At the LDA level, CaMg2Bi2 [P-3m1] shows a unit-cell volume (Z = 1) of 141.9 Å³.
According to r²SCAN, Co6Sn2B [Fm-3m] has a unit-cell volume of 425.9 Å³ and a number of formula units Z of 4.
At the r²SCAN level, TlSeS [P2_1/c] shows a unit-cell volume of 356.3 Å³ and a number of formula units Z of 4.
According to r²SCAN, KPd5As3 [Cmcm] has a unit-cell volume of 674.6 Å³ and a number of formula units Z of 4.
According to r²SCAN+rVV10, V2W2MoO14 [Pmmn] has a unit-cell volume (Z = 2) of 502.7 Å³.
According to r²SCANh, LiNb2O5 [P1] has a unit-cell volume (16 atoms) of 180.5 Å³.
At the PBE level, LiCu2TaSe4 [Pma2] shows a unit-cell volume (Z = 2) of 395.0 Å³.
According to PBEsol, Rb2SnBrCl5 [I4mm] has a unit-cell volume of 531.9 Å³, a number of atoms in the cell of 18 and a volume per atom of 29.55 Å³.
At the MACE-MPA-0 (machine-learned potential) level, Mg3CdHgSSe4 [Pm] shows a unit-cell volume of 553.8 Å³ and a number of formula units Z of 2.
According to HSE06, ZnAl2S4 [P-42m] has a unit-cell volume of 145.3 Å³ and a number of formula units Z of 1.
At the r²SCAN+rVV10 level, K2Au2USe4 [C2/m] shows a unit-cell volume of 467.6 Å³ and a number of atoms in the cell of 18.
At the PBE level, HAuO2 [Pmn2_1] (remark: doubtful: the cell's symmetry or starting geometry may have kept it from a lower structure) shows a unit-cell volume of 82.96 Å³ and a number of formula units Z of 2.
At the r²SCAN level, Ni3Ge4 [C2/m] shows a unit-cell volume (14 atoms) of 196.6 Å³.
According to rev-vdW-DF2, Ca2AsI [R-3m] has a unit-cell volume (hexagonal axes, 12 atoms) of 364.1 Å³.
At the r²SCAN level, Mg3NbN3F [R3m] shows a unit-cell volume (hexagonal axes) of 262.3 Å³, a number of formula units Z of 3 and a volume per atom of 10.93 Å³.
At the r²SCAN level, Co4NiRh2Pt2 [C2/m] shows a unit-cell volume (18 atoms) of 229.7 Å³ and a volume per atom of 12.76 Å³.
At the OFR2 level, IrRhCdPb [F-43m] shows a unit-cell volume of 274.6 Å³ and a number of formula units Z of 4.
At the r²SCAN level, TiHfSiGe [Cmm2] shows a unit-cell volume of 134.0 Å³ and a number of formula units Z of 2.
At the TM level, In3VSe4 [I-43m] shows a unit-cell volume of 422.7 Å³ and a number of atoms in the cell of 16.
According to r²SCAN+rVV10, Y4InSe6 [Cmcm] has a unit-cell volume (44 atoms) of 1181 Å³.
According to r²SCAN+rVV10, Hf5FeTe2 [I4/mcm] has a unit-cell volume (Z = 4) of 646.7 Å³ and a volume per atom of 20.21 Å³.
At the r²SCAN+rVV10 level, CsNaPdSb2 [Cmcm] shows a unit-cell volume of 627.4 Å³ and a number of atoms in the cell of 20.
According to r²SCAN, Mn8Si [R-3] has a unit-cell volume (hexagonal axes) of 382.3 Å³ and a number of atoms in the cell of 27.
At the PET-OMat-S (machine-learned potential) level, rutile CrO2 [P4_2/mnm] (remark: not the ground state) shows a unit-cell volume of 59.92 Å³, a number of formula units Z of 2 and a volume per atom of 9.987 Å³.